{"formula": "Cs₃LaF₇", "sg": "Cm", "xc": "r2SCAN", "magnetization [T]": 0.042}
{"formula": "rutile-type SiO₂", "case": "temperature: 600", "xc": "r2SCAN", "lattice thermal conductivity along the most conductive direction at 600 K (BTE, r2SCAN) [W/m·K]": 50.95, "κ_L (avg., isotopically pure, 600 K, r2SCAN-BTE) [W/m·K]": 35.12, "Γ_4ph/Γ_total of heat-carrying phonons at 600 K (r2SCAN, BTE) [%]": 6.0, "thermal-conductivity-weighted median phonon mean free path at 600 K from r2SCAN BTE calculations [nm]": 13.9, "aa component of the lattice thermal conductivity tensor at 600 K (BTE with r2SCAN force constants) [W/m·K]": 26.72, "phonon thermal conductivity along b at 600 K from r²SCAN Boltzmann transport calculations [W/m·K]": 26.72}
{"formula": "ZrPt₄S₇Se₃", "sg": "P3m1", "xc": "HSE06", "remark": "doubtful: the smearing may have much effect on the result", "calculated band gap E_g [eV]": 0.15}
{"formula": "KNa2P", "sg": "Pmmn", "case": "-0.75% biaxial strain in the (001) plane", "xc": "PET-OMAD-S (machine-learned potential)", "lowest optical phonon frequency at Γ (imaginary shown as negative) [1/cm]": 58.48}